Q: What does PET-OMat-S (machine-learned potential) give for rhombohedral Hf3Mn4Al (R-3m)?
A: The cell volume (hexagonal axes) is 362.5 Å³ and the number of formula units Z is 3.

Q: What does r²SCAN+rVV10 give for monoclinic Sn(SO4)2·2H2O (P21/c)?
A: The cell volume is 357.0 Å³, the number of atoms in the cell is 34 and the volume per atom is 10.50 Å³.

Q: What does rMS-RPBEl give for rhombohedral V6AgSe8 (R-3)?
A: The unit-cell volume (hexagonal axes, 45 atoms) is 871.0 Å³.

Q: What does CHGNet 0.3.0 (machine-learned potential) give for trigonal Cd5ZnO6 (P-3m1)?
A: The volume of the unit cell is 156.3 Å³ and the number of atoms in the cell is 12.

Q: What does r2SCAN give for monoclinic InRuO4 (P2/c)?
A: The cell volume (Z = 2) is 139.7 Å³.

Q: What does rMS-RPBEl give for monoclinic Be2Sn2PAs3 (C2)?
A: The cell volume (16 atoms) is 352.3 Å³.

Q: What does r²SCAN+rVV10 give for rhombohedral NaTaF6 (sodium hexafluorotantalate) (R-3)?
A: The cell volume V (hexagonal axes) is 344.2 Å³ and the number of atoms in the cell is 24.

Task: estimate the SevenNet-l3i5 (machine-learned potential) result for monoclinic Mg3HgTe4 (Pm).
Answer: volume of the conventional unit cell 282.6 Å³ and number of formula units Z 1

Q: What does rVV10 give for monoclinic In3Bi3S2Se2Te5 (Cm)?
A: The conventional cell volume is 946.2 Å³ and the number of atoms in the cell is 30.

Q: What does MACE-MPA-0 (machine-learned potential) give for CaBiO3 (P21/c)?
A: The cell volume is 297.0 Å³ and the number of atoms in the cell is 20.

Task: estimate the TM result for tetragonal Pb4Sb2O (I4mm).
Answer: volume of the unit cell 388.6 Å³ and number of atoms in the cell 14

Q: What does r²SCAN+rVV10 give for triclinic Ag4HgCl8 (P-1)?
A: The unit cell volume (Z = 1) is 319.7 Å³.